First-principles data

When Ba1 Li1 O5 Pu1 (C2/c) is calculated with r2SCAN, the magnitude of the spin contribution to the plutonium magnetic moment in the presence of SOC is 1.00 μ_B. We ran r2SCAN on H1 Sn1 Ti3 (Pm-3m) and found that its magnitude of the spin contribution to the titanium magnetic moment in the presence of SOC is 0.26 μ_B.